Computed values

| formula | symmetry | theory | conventional cell volume [Å³] | number of formula units Z |
|---|---|---|---|---|
| Cu$_7$Cr$_8$VO$_{32}$ (copper chromium vanadium oxide) | #2 | r²SCAN+U | 562.6 | 1 |